When Mn2RhSe4 (C2/m) (uud state) is calculated with DFT-PBEsol, the maximum local spin moment is 2.871 μ_B, the E − E(FM start) is 14.00 meV per Mn atom, the near-Fermi-level density of states (DOS, window half-width ≈ 0.4 eV) is 0.696 states/eV per atom and the spin polarization around the Fermi energy is -8.86 %.

We ran DFT (r2SCAN) on Tm2Ni2Sn (P4/mbm) and found that its crystal density is 10.13 g/cm^3, its energy relative to competing phases is 18 meV/atom and its density of states at the Fermi energy is 0.54 per eV per atom.

When Cd on Zn's site in amorphous InGaZnO4 (mean over sites, Fermi level at the valence band's top, against hcp Cd and hcp Zn) is calculated with DFT (r2SCAN) (remark: the same calculation in HSE06 failed its lab check; a learned potential made the glass), the formation energy of the defect with charge +1 is 1.07 eV and the formation energy of the defect with charge 0 is 1.01 eV.

We ran hybrid DFT (HSE06) on Si2CGe (Pmn21) (+2.4% [010] uniaxial strain) and found that its calculated band gap Eg is 0.00 eV.

We ran r²SCAN with spin–orbit coupling on CuMn4GaSe8 (F-43m) and found that its total spin magnetisation (μ₀M_spin) is 0.62 T.

We ran DFT-PBEsol on Co4As4Te3Se (R3) (remark: doubtful) and found that its direction-averaged hole mass mh (harmonic mean) is 0.335 m₀.

When CuCr2PuO8 (Cmmm) is calculated with r²SCAN+U, the imaginary part of the dielectric constant due to interband transitions at 0.5 eV is 14, the imaginary part of the dielectric constant due to interband transitions at 0.75 eV is 4.6, the imaginary part of the dielectric constant due to interband transitions at 1 eV is 6.5, the imaginary part of the dielectric constant due to interband transitions at 1.25 eV is 12, the imaginary part of the dielectric constant due to interband transitions at 1.5 eV is 7.4 and the imaginary part of the dielectric constant due to interband transitions at 2 eV is 4.5.

We ran DFT (r2SCAN) on CaMg7Si8O24 (P1) and found that its calculated lowest direct bandgap is 5.65 eV.